Calculated properties

Task: estimate the optPBE-vdW result for HfTa<sub>2</sub>Te<sub>6</sub> (space group C2/m).
Answer: unit-cell volume 529.3 Å³, number of formula units Z 2 and volume per atom 29.40 Å³

Q: What does PET-OMat-S+D3(BJ) (machine-learned potential) give for Y<sub>4</sub>Sb<sub>2</sub>Te<sub>3</sub> (space group P-43m)?
A: The unit-cell volume (9 atoms) is 351.5 Å³.

Task: estimate the AM05 result for NiZnSi (space group P42/mmc).
Answer: unit-cell volume (Z = 2) 81.99 Å³

Q: What does optPBE-vdW give for Zr4SnGe (space group Imma)?
A: The unit-cell volume (24 atoms) is 524.8 Å³.

Task: estimate the PET-OMat-S (machine-learned potential) result for La<sub>2</sub>Ir<sub>2</sub>Ni (space group Immm).
Answer: unit-cell volume 211.9 Å³, number of formula units Z 2 and volume per atom 21.19 Å³

Q: What does r²SCAN+rVV10 give for La<sub>2</sub>(C<sub>3</sub>H<sub>2</sub>O<sub>6</sub>)<sub>3</sub>·6H<sub>2</sub>O (space group R32)?
A: The unit-cell volume (hexagonal axes, 159 atoms) is 1720 Å³.

Q: What does r²SCAN give for TlBaNbO<sub>4</sub> (space group P2<sub>1</sub>2<sub>1</sub>2<sub>1</sub>)?
A: The unit-cell volume (Z = 4) is 534.0 Å³ and the volume per atom is 19.07 Å³.

Task: estimate the PBEsol result for Ta<sub>3</sub>Cu (space group Pm-3m).
Answer: unit-cell volume 65.15 Å³, number of formula units Z 1 and volume per atom 16.29 Å³